Simulation summary

## Pb2InNbO6 (Amm2)
r2SCAN results
unit-cell volume (20 atoms): 290.6 Å³

## TlNi2S2 (I4/mmm)
r2SCAN results
unit-cell volume (Z = 2): 183.4 Å³
volume per atom: 18.34 Å³